Calculated properties

At the r2SCAN+rVV10 level, the CoC2N2S2 homobilayer (remark: this method failed a lab check: normal stiffness) shows a normal interface stiffness (K_nn) of 47.1 GPa/nm. According to r2SCAN+rVV10, bilayer Nb3TeI7 (remark: this method failed a lab check: normal stiffness) has a normal interface stiffness (K_nn) of 45.3 GPa/nm. According to r2SCAN+rVV10, the Nb2PdTe6 homobilayer has a normal interface stiffness (K_nn) of 55.0 GPa/nm, an interlayer shear force constant per unit area of 22.0 GPa/nm and a vertical separation Δz from the lower layer's top atom to the upper layer's bottom atom of 2.60 Å. At the r2SCAN+rVV10 level, bilayer SiAs2 (remark: this method failed a lab check: normal stiffness) shows a normal interface stiffness (K_nn) of 46.6 GPa/nm. According to r2SCAN+rVV10, BL MgCl2 (SG #164) (remark: this method failed a lab check: normal stiffness) has a normal interface stiffness (K_nn) of 40.9 GPa/nm. At the r2SCAN+rVV10 level, bilayer BaPSe3 shows a normal interface stiffness (K_nn) of 61.9 GPa/nm, an interlayer shear force constant per unit area of 9.62 GPa/nm and a vertical separation Δz from the lower layer's top atom to the upper layer's bottom atom of 3.13 Å.